[a dielectric-dependent hybrid+SOC] Pb0.5Sr0.5HfO3/KNbO3 heterojunction, coherently strained to (001)-oriented Pb0.5Sr0.5HfO3: hole barrier from the first layer into the second = 0.467 eV, computed first layer's gap = 4.271 eV, computed second layer's gap = 2.697 eV